DFT results

## wurtzite-derived Mg₂SbN₃ (space group Cmc2₁), vanadium on the Mg site, atomic chemical potentials pinned by the products of host decomposition
r2SCAN with HSE06 band edges results
remark: further charges may be stable
formation energy in the -1 charge state with the Fermi level at the valence band maximum: 6.99 eV

## FrLiCmO₃ (space group Cmcm)
r²SCAN results
total magnetic moment: 6 μB per formula unit
net magnetization: 0.66 T
electron spin polarisation at ε_F: 100 %

## Ta6IrSn (space group Pm-3)
r²SCAN results
Ta–Ta nearest-neighbor distance: 2.56 Å
d_NN(Ta–Ir): 2.90 Å
d_NN(Ta–Sn): 2.93 Å

## Bi2Se2S (space group Pnma), interstitial H, in the growth that favours it most
r2SCAN+rVV10 with HSE06 band edges results
defect formation energy with E_F halfway between the VBM and CBM: 0.64 eV